First-principles data

tetragonal MgMoRh6 (P4/mmm) / r2SCAN / permittivity at 633 nm (ε1) -18 / permittivity at 633 nm (ε2) 46
tetragonal Rb2ZnF5 (P4/mmm) / HSE06 / sizes of the largest moments within atomic spheres (Zn) 0.30 μB / sizes of the largest moments within atomic spheres (F) 0.18 μB